Calculated properties

orthorhombic SmCsSiS₄ (P2₁2₁2₁), Sm-on-Cs antisite defect, in the growth limit that most favours this defect by r²SCAN+rVV10 with HSE06 band edges (remark: further charges may be stable) -> formation energy (charge +2, Fermi level at VBM) -1.57 eV, formation energy (charge +1, Fermi level at VBM) 0.84 eV, formation energy (charge 0, Fermi level at VBM) 3.68 eV
Fe2Li6CuAg (Cm), on the lattice of Fe2Pd6CuAg by v2-sregTM -> magnetic moment 0.50 μB/atom
hexagonal BaZnCO₃F₂ (P6₃/m), mobile holes (h⁺) by HSE06 with spin–orbit coupling (remark: The holes are so heavy that they may hop rather than move in bands, which the calculation assumes) -> maximum S²σ/τ at 300 K 5.2 ×10¹⁰ W/(m K² s), maximum S²σ/τ at 600 K 3.3 ×10¹⁰ W/(m K² s), maximum S²σ/τ at 900 K 2.3 ×10¹⁰ W/(m K² s)
tetragonal Ga₄InSc₅ (P4/mmm) by r2SCAN -> free-carrier plasma energy without interband screening 3.11 eV, lowest bare plasma energy over all polarisations 2.24 eV, energy of the lowest plasmon mode 13.97 eV, negative of the ratio of the real to the imaginary part of the permittivity at 633 nm 0.05, solar absorptance at zero transmittance 41 %, visible light transmittance of a 10 nm film 20 %
orthorhombic Hf₃O₃N₂(110) surface (Cmcm), terminated by 2 N over O, from the bulk band edges by HSE06 -> surface ionization potential (IP) 6.32 eV
tetragonal Fe₄NbZr₃ (P4/mmm) by r2SCAN -> density of electronic states at εF 0.55 per eV per atom
melt-quenched amorphous HZO (Zr:Hf = 63:37) by r²SCAN+rVV10 (remark: a learned potential made the glass) -> ε∞ 4.64, static relative permittivity 22.8
hcp Hf, dilute Ti impurity by r2SCAN -> heat of solution of titanium on the hafnium sublattice 0.17 eV, solution energy of Ti on the Hf site at saturation 0.19 eV, relaxation volume of Ti on the Hf site -4.8 Å3
CuAlSe₂ (110) (I4̄2d)/ZnGeP₂ (110) (I4̄2d) interface by r²SCAN+rVV10 with dielectric-dependent hybrid r²SCAN band edges (remark: not checked against measurements) -> valence band lineup (film measured from the substrate) -0.34 eV, conduction band lineup (film measured from the substrate) 0.34 eV
monoclinic GaInTe₃ (Cc) by PBEsol, with HSE06's band energies (remark: not converged) -> best-axis electron mobility from a full-matrix-element calculation 310 cm2/V·s
tetragonal WMn₂Ge (I4/mmm) by r2SCAN -> main component Vzz of the EFG tensor at Ge 9.72 ×10²¹ V/m², EFG asymmetry parameter η at the Ge site 0.00, unsigned quadrupole coupling constant (QCC) of Ge 46.1 MHz, highest nuclear quadrupole resonance frequency of germanium 7.68 MHz
TlHf₂C MAX phase, mobile holes (h⁺) by r²SCAN with spin–orbit coupling (remark: The undoped crystal's own electrons and holes change the coefficient by 10 μV/K or more up to 10²¹ per cm³ at 300 K, up to 10²¹ at 600 K and up to 10²¹ at 900 K, and the second set's often at heavier doping and lower temperature too. Those values hang on the overlap, and on giving electrons and holes the same relaxation time. r2SCAN can close a real gap. HSE06 gives these bands no gap) -> maximum S²σ/τ at 300 K 1.9 ×10¹⁰ W/(m K² s), maximum S²σ/τ at 600 K 6.1 ×10¹⁰ W/(m K² s), maximum S²σ/τ at 900 K 10 ×10¹⁰ W/(m K² s)
monoclinic Sr₂CoSe₂O₆Cl₂ (P2₁/c) by r²SCAN+U -> electron DOS effective mass 21 m₀, effective density of states in the conduction band at 300 K 2.5e+21 per cm³, CB1–CB2 separation within the CBM spin channel 0.00 eV, mh 9.4 m₀, m*_DOS,h 11 m₀, effective density of states in the valence band at 300 K 8.7e+20 per cm³
LaBaO2Br (I4mm) by SevenNet-l3i5+D3(BJ) (machine-learned potential) -> lowest zone-centre optic mode frequency (negative when imaginary) 44.22 1/cm
monoclinic Ti₂RhSe₄ (C2/m) by r2SCAN -> Re(ε) at 633 nm -0.06, imaginary relative permittivity (2nk) at 633 nm 12
Te₂O₅ (001) (P2₁) grown on ZrO₂ (100) (P4₂/nmc) by r²SCAN+rVV10 -> work of interfacial separation 1.05 J m-2, shortest interfacial contact distance 2.08 Å, dipole potential step across the interface 1.01 eV
orthorhombic Cd₂CaKF₈ (Pmmm) by r2SCAN -> magnetic moment 0.08 μB/atom
rhombohedral CrCsTe₂ (R3m), under an applied pressure of 0.5 GPa by LDA -> magnetic moment 0.75 μB/atom
cubic Ga₃Hf (Pm3̄m) by r2SCAN -> free-carrier plasma energy without interband screening 7.99 eV, energy of the lowest plasmon mode 15.23 eV, negative of the ratio of the real to the imaginary part of the permittivity at 633 nm 0.64, solar absorptance at zero transmittance 27 %, visible light transmittance of a 10 nm film 25 %, mean imaginary dielectric constant ε₂ due to interband transitions at wavelengths of 800 to 2500 nm 41
triclinic Fe₅Cd₄CsS₁₂ (P1) by HSE06 -> theoretical Eg (direct) 2.16 eV
monoclinic Sb₂Te₃ (C2/m), Al-on-Sb substitution, 4i site, fractional coordinates 0.24, 0, 0.68, growth regime where this defect forms most readily by r²SCAN+rVV10 with HSE06 band edges (remark: further charges may be stable) -> E_form (EF at midgap) 0.21 eV
tetragonal VLaO₄ (I4₁/amd), Zr-on-La substitution by r²SCAN with HSE06 band edges (remark: further charges may be stable) -> 0–0 transition energy for hole capture starting from charge state 0 3.71 eV, reorganization energy for hole capture by the q = 0 defect 1.18 eV, mean phonon energy of the q → q + 1 hole-capture transition with q = 0 75 meV, lower limit of the Huang-Rhys parameter for hole capture at q = 0 15.7, ΔEb (classical, nonradiative hole capture, q = 0) 1.36 eV, emission maximum assuming radiative hole capture by a center of charge 0 2.53 eV
orthorhombic Ni₇Co₅ (Cmmm) by r2SCAN -> cell length a 4.907 Å, length of lattice vector b 14.74 Å, cell parameter along the c axis 3.512 Å, D_calc 9.224 g/cm^3, average nearest-neighbor distance 2.444 Å
NbW4 (C2/m), (201) surface by r2SCAN -> surface energy γ 3.69 J m-2
Sr2SeH2 (P-3m1) by LDA -> lowest zone-centre optic mode frequency (negative when imaginary) 102.2 1/cm
rhombohedral Zn₂TeSe (R3m) by HSE06+D3 -> mean atomic volume 24.8 Å³ per atom
monoclinic Rb₂GeSe₃ (C2/m), mobile holes (h⁺) by r²SCAN with spin–orbit coupling -> 600 K Seebeck coefficient when doped to 1e+18 carriers per cubic centimeter 738 uV/K, 600 K Seebeck coefficient when doped to 1e+19 carriers per cubic centimeter 540 uV/K, 600 K Seebeck coefficient when doped to 1e+20 carriers per cubic centimeter 343 uV/K, 600 K Seebeck coefficient when doped to 1e+21 carriers per cubic centimeter 155 uV/K
orthorhombic Pt₂NiZnO₆ (Cmmm), temperature: 300 K by r²SCAN+U -> phonon thermal conductivity in the a direction inside one 100 nm grain 9.7 W m⁻¹ K⁻¹, lattice thermal conductivity along the b axis within a single 100 nm grain 8.1 W m⁻¹ K⁻¹, grain-interior phonon thermal conductivity parallel to c at 100 nm grain size 18 W m⁻¹ K⁻¹
monoclinic Tb₅CsS₈ (C2/m) by r²SCAN+rVV10 -> me*[010] 0.29 m₀, electron effective mass at 26° from c* 1.5 m₀, electron effective mass at 4° from [101̄] 2.4 m₀
monoclinic La₂SiO₄CN₂ (P2₁/c), electron carriers by r²SCAN with spin–orbit coupling (remark: The electrons are so heavy that they may hop rather than move in bands, which the calculation assumes) -> maximum S²σ/τ at 300 K 2.3 ×10¹⁰ W/(m K² s), maximum S²σ/τ at 600 K 1.9 ×10¹⁰ W/(m K² s), maximum S²σ/τ at 900 K 1.5 ×10¹⁰ W/(m K² s)
rhombohedral Ag₃Rb₃P₂ (R3̄m) by r²SCAN+rVV10 -> dNN(Ag–P) 2.45 Å, dNN(Rb–P) 3.35 Å, nearest-neighbour Rb–Rb distance 3.83 Å
hexagonal ZrYB₄ (P6/mmm), 1/1 SL by r²SCAN+rVV10 -> heat of formation -0.88 eV/atom